First-principles data

According to r2SCAN meta-GGA, rhombohedral CoRhTe6 (R-3) has an electric field gradient (EFG) Vzz at cobalt nuclei of -0.82 ×10²¹ V/m², an EFG asymmetry parameter η at the Co site of 0.00, an absolute value of eQV_zz/h at the cobalt nucleus of 8.35 MHz, a position of the highest-frequency peak in the cobalt NQR spectrum of 1.79 MHz, an electric field gradient (EFG) Vzz at rhodium nuclei of -2.31 ×10²¹ V/m² and an EFG asymmetry parameter η at the Rh site of 0.00.
At the vdW-DF-C09 level, L12 Pt3Sn (Pm-3m) ((111) plane strained biaxially by +1%) shows an electronic density of states near the Fermi level (within about 0.2 eV) of 0.316 states/eV per atom, a mean magnitude of the group velocity on the Fermi surface of 2.990 10⁵ m/s, a strain energy of 3.450 meV/atom and an average of the two in-plane principal stresses (tension taken as positive) of 3.288 GPa.